Simulation summary

Calculations on Pt4Ni4Ga (space group I4/mmm) with GGA-PBEsol yield a unit cell volume (18 atoms) of 230.5 Å³.
Calculations on Al2AsP (space group P-4m2) with PET-MAD-S 1.6 (machine-learned potential) yield a volume of the unit cell of 86.80 Å³ and a number of atoms in the cell of 4.
Calculations on AlNb2ZrC2 (space group P6_3/mmc) with BEEF-vdW yield a unit-cell volume (Z = 2) of 170.0 Å³.
With GGA-PBEsol, we obtain for Ti2BiKO6 (space group Amm2) a unit-cell volume (Z = 2) of 243.1 Å³ and a volume per atom of 12.15 Å³.